Bi2PaMoO8 in Cmmm
functional: r2SCAN meta-GGA
heat of formation: -2.20 eV per atom

Gd2CoAl4Ge2 in I4/mmm, no. 139
functional: r2SCAN meta-GGA
heat of formation: -0.66 eV per atom

Mg4IrGe in C2/c, no. 15
functional: r2SCAN meta-GGA
heat of formation: -0.24 eV per atom

Rb2WF6 in P-3m1
functional: r²SCAN+U
heat of formation: -2.97 eV per atom